We ran CHGNet 0.3.0 (machine-learned potential) on orthorhombic MgHf4TiNi6 (space group Imm2) (+1% biaxial strain in the (001) plane, other dimensions held) and found that its energy relative to the unstrained cell is 2.719 meV/atom and its mean in-plane stress, positive in tension is 2.688 GPa. We ran DFT-HSE06 on tetragonal RbBaZn2F8 (space group I-4) and found that its sizes of the largest moments within atomic spheres (Zn) is 0.19 μB and its sizes of the largest moments within atomic spheres (F) is 0.14 μB. We ran r2SCAN+rVV10 with HSE06 band edges on a TiW (110) [Fd-3m] [bcc (110)]/SrBi2O4 (100) [C2/m] Schottky contact (remark: this method failed a lab check: a barrier's change between two metals on one substrate) and found that its electron barrier is 0.10 eV and its hole barrier is 3.43 eV. We ran r2SCAN+rVV10 on Fm-3m MgSe(100) on Fd-3m Ge(100) and found that its shortest distance across is 2.74 Å and its interface dipole is -1.09 eV.